Simulation summary

- Y<sub>5</sub>AuSb<sub>2</sub> in Pnma, no. 62: r2SCAN+rVV10 states at the Fermi level per eV per atom of its element (Y 4d) 0.95, states at the Fermi level per eV per atom of its element (Au 5d) 0.098, states at the Fermi level per eV per atom of its element (Sb 5s) 0.007, states at the Fermi level per eV per atom of its element (Sb 5p) 0.077
- Zr<sub>5</sub>Pd in P4/mmm, no. 123: r2SCAN states at the Fermi level per eV per atom of its element (Zr 4d) 0.99, states at the Fermi level per eV per atom of its element (Pd 4d) 0.25
- NiPt in P2/m, no. 10: r2SCAN states at the Fermi level per eV per atom of its element (Ni 3d) 0.51, states at the Fermi level per eV per atom of its element (Pt 5d) 0.49
- La6SiP2Se3 in C2/m: r2SCAN+rVV10 states at the Fermi level per eV per atom of its element (La 5d) 0.50, states at the Fermi level per eV per atom of its element (La 4f) 0.072, states at the Fermi level per eV per atom of its element (Si 3p) 0.15, states at the Fermi level per eV per atom of its element (P 3p) 0.058, states at the Fermi level per eV per atom of its element (Se 4p) 0.057
- HfZr3Sb4 in P3m1: r2SCAN states at the Fermi level per eV per atom of its element (Hf 5d) 0.62, states at the Fermi level per eV per atom of its element (Zr 4d) 0.76, states at the Fermi level per eV per atom of its element (Sb 5s) 0.003, states at the Fermi level per eV per atom of its element (Sb 5p) 0.042
- Ta<sub>2</sub>FeCoIr<sub>2</sub>Zn<sub>2</sub> in P-4m2, no. 115: r2SCAN states at the Fermi level per eV per atom of its element (Ta 5d) 0.31, states at the Fermi level per eV per atom of its element (Fe 3d) 1.17, states at the Fermi level per eV per atom of its element (Co 3d) 0.33, states at the Fermi level per eV per atom of its element (Ir 5d) 0.29, states at the Fermi level per eV per atom of its element (Zn 3d) 0.012
- LaAu<sub>3</sub>Zn<sub>9</sub> in C2/m, no. 12: r2SCAN states at the Fermi level per eV per atom of its element (La 5d) 1.44, states at the Fermi level per eV per atom of its element (La 4f) 0.098, states at the Fermi level per eV per atom of its element (Au 5d) 0.11, states at the Fermi level per eV per atom of its element (Zn 3d) 0.008
- Ni<sub>2</sub>RhGa<sub>3</sub> in P4/mmm, no. 123: r2SCAN states at the Fermi level per eV per atom of its element (Ni 3d) 0.46, states at the Fermi level per eV per atom of its element (Rh 4d) 0.30, states at the Fermi level per eV per atom of its element (Ga 4s) 0.035, states at the Fermi level per eV per atom of its element (Ga 4p) 0.19